LaTiNi2Ge2 in P-3m1 / GGA-PBEsol / volume of the unit cell 101.3 Å³ / number of atoms in the cell 6
Ta2AsP in Imm2 / r²SCAN / volume of the unit cell 132.3 Å³ / number of formula units Z 2 / volume per atom 16.53 Å³
AuAlSnSe4 in I-4 / HISS / volume of the unit cell 372.4 Å³ / number of formula units Z 2
Sn2ZnS2Se in Cmc21 / MACE-MPA-0 (machine-learned potential) / volume of the unit cell (24 atoms) 700.9 Å³ / volume per atom 29.21 Å³
Pb2ZrHfO6 in P4mm / MACE-MPA-0 (machine-learned potential) / volume of the unit cell 148.7 Å³ / number of formula units Z 1
LaOH in F-43m / r²SCAN / volume of the unit cell 181.9 Å³ / number of formula units Z 4 / volume per atom 15.16 Å³
HfRh2Cu in P4/mmm / rev-vdW-DF2 / volume of the unit cell (4 atoms) 59.01 Å³
Ni3O4 in Cmmm / r²SCAN+U+rVV10 / volume of the unit cell 137.2 Å³ / number of atoms in the cell 14
ordered LaP0.5As0.5 in P4/mmm / HSE06 / volume of the unit cell (4 atoms) 114.0 Å³ / volume per atom 28.49 Å³
MoNb2N3 in P4/mmm / PET-OMat-S (machine-learned potential) / volume of the unit cell 130.2 Å³ / number of formula units Z 2
TiTaO3 in P1 / r²SCAN+U / volume of the unit cell 346.2 Å³ / number of atoms in the cell 30
Sc2Po3 in R-3m / r²SCAN+rVV10 / volume of the unit cell (hexagonal axes, 15 atoms) 484.1 Å³
Cs2CoPd2Se4 in Fmmm / r²SCAN+rVV10 / volume of the unit cell (36 atoms) 1004 Å³ / volume per atom 27.89 Å³
Mg2SnP2 in P-3m1 / r²SCAN+rVV10 / volume of the unit cell 108.6 Å³ / number of atoms in the cell 5
In4N3P in P3m1 / PET-OMat-S (machine-learned potential) / volume of the unit cell (8 atoms) 146.8 Å³
Ta2WC2 in I4/mmm / GGA-PBEsol / volume of the unit cell (10 atoms) 121.8 Å³
Hf3Zr2BSb3 in P63/mcm / r²SCAN+rVV10 / volume of the unit cell (Z = 2) 350.5 Å³ / volume per atom 19.47 Å³
GeS2Br6F6 in P-1 / r²SCAN+D4 / volume of the unit cell (Z = 1) 371.1 Å³
ordered PdGe0.5Si0.5 in Pmc21 / PET-OMAD-S (machine-learned potential) / volume of the unit cell (8 atoms) 121.4 Å³
TaNbN in P-3m1 / LAK / volume of the unit cell (6 atoms) 84.07 Å³
YAl3O6 in C2/c / GGA-PBEsol / volume of the unit cell (Z = 4) 425.3 Å³
fluorite-type strontium fluoride / GGA-PBE / volume of the unit cell 200.0 Å³ / number of formula units Z 4
silver indium sulfide in P-4m2 / LDA / volume of the unit cell (4 atoms) 93.09 Å³ / volume per atom 23.27 Å³
Cu5Au in P2/m / N12 / volume of the unit cell 75.66 Å³ / number of atoms in the cell 6
Y7SbS5 in Cmcm / r²SCAN / volume of the unit cell 1197 Å³ / number of atoms in the cell 52
Al2B2PSb2As in Cm / r²SCAN / volume of the unit cell 319.9 Å³ / number of formula units Z 2
Hg2SnSiAs4 in I-4 / LDA / volume of the unit cell 406.9 Å³ / number of formula units Z 2 / volume per atom 25.43 Å³
CaSnS2 in P4/mmm / WC (remark: doubtful: the k-mesh, or the interpolation on it, may be too coarse) / volume of the unit cell 92.45 Å³ / number of atoms in the cell 4
SbIBr2Cl8 in P-1 / r²SCAN+D4 / volume of the unit cell (Z = 1) 363.0 Å³
Sr2LuSi6 in I41/amd / r²SCAN / volume of the unit cell 765.0 Å³ / number of atoms in the cell 36
NdMn6SiGe5 in P-6m2 / MACE-MPA-0 (machine-learned potential) / volume of the unit cell (13 atoms) 192.1 Å³
Co3RhAs4 in Pm / r²SCAN+rVV10 / volume of the unit cell (Z = 1) 109.1 Å³